Simulation summary

1. P42/nmc ZrO2(001) on P42/mnm SnO2(100): r2SCAN+rVV10 W_sep 1.95 J/m^2, shortest film–substrate distance 2.00 angstrom, interfacial dipole shift -0.648 eV
2. film of hexagonal GaN(10-10) on K3Bi(0001): r2SCAN+rVV10 W_sep 1.16 J/m^2, shortest film–substrate distance 2.68 angstrom, interfacial dipole shift 3.12 eV
3. film of CaSe(100) on LaOBr(001): r2SCAN+rVV10 W_sep 0.528 J/m^2, shortest film–substrate distance 2.94 angstrom, interfacial dipole shift -0.353 eV
4. P-4m2 AlGaAs2(100) [zincblende (110)] on Pnma Ca3SiO(100): r2SCAN+rVV10 W_sep 1.14 J/m^2, shortest film–substrate distance 2.29 angstrom, interfacial dipole shift 2.52 eV
5. film of AlGaAs2(112) [zincblende (110)] on SrTe(100): r2SCAN+rVV10 W_sep 0.35 J/m^2, shortest film–substrate distance 2.81 angstrom, interfacial dipole shift 1.06 eV
6. film of RuAl2(111) on YPtSb(110): r2SCAN+rVV10 W_sep 2.05 J/m^2, shortest film–substrate distance 2.38 angstrom, interfacial dipole shift 0.56 eV
7. R-3m RbHoSe2(0001) on Fd-3m Ge(110): r2SCAN+rVV10 W_sep 0.330 J/m^2, shortest film–substrate distance 3.55 angstrom, interfacial dipole shift -2.94 eV
8. Pnma Ca2Sn(001) on P4/nmm Ba2OTe(001): r2SCAN+rVV10 W_sep 0.527 J/m^2, shortest film–substrate distance 3.19 angstrom, interfacial dipole shift 0.956 eV
9. C2/m As2Te3(201) on I4/mmm Ca2ZnN2(001): r2SCAN+rVV10 W_sep 0.48 J/m^2, shortest film–substrate distance 2.84 angstrom, interfacial dipole shift 2.09 eV
10. Sb(0001) deposited on NbN(001): r2SCAN+rVV10 W_sep 0.92 J/m^2, effective work of adhesion min(W_sep, 2γ_metal) 0.60 J/m^2, contact angle 0 deg, interfacial spacing d 2.74 angstrom
11. film of HgCdO2(11-1) on Ca2V2O7(001): r2SCAN+rVV10 W_sep 1.16 J/m^2, shortest film–substrate distance 1.89 angstrom, interfacial dipole shift -2.04 eV
12. film of LaOF(001) on LaOCl(001): r2SCAN+rVV10 W_sep 1.30 J/m^2, shortest film–substrate distance 2.46 angstrom, interfacial dipole shift -0.414 eV